| compound | symmetry | theory | distance to the next valence band [eV] |
|---|---|---|---|
| rhombohedral SrZn3(CO3)4 | R32 | DFT-r2SCAN | 0.30 |
| tetragonal Ba2ScO3F | P4/nmm | DFT-r2SCAN | 0.00 |
| orthorhombic RbErZnS3 | Cmcm | r²SCAN+rVV10 | 0.02 |
| FrKSnO3 | C2/c | DFT-r2SCAN | 0.01 |
| orthorhombic Ca4Si3O9(OH)2 | Ama2 | DFT-r2SCAN | 0.00 |
| tetragonal Mg2PoSe | I-42d | r²SCAN+rVV10 | 0.12 |
| trigonal KYMgCl6 | P-31c | r²SCAN+rVV10 | 0.00 |
| tetragonal ordered Cs0.5K0.5Au2P | I-4m2 | r²SCAN+rVV10 | 0.00 |
| monoclinic CdAl2GeO6 | C2/c | DFT-r2SCAN | 0.00 |
| triclinic NbI5 (niobium pentaiodide) | P-1 | r²SCAN+rVV10 | 0.01 |
| LaAgO2 | P63/mmc | DFT-r2SCAN | 0.00 |
| ZnSb2 | P43212 | r²SCAN+rVV10 | 0.00 |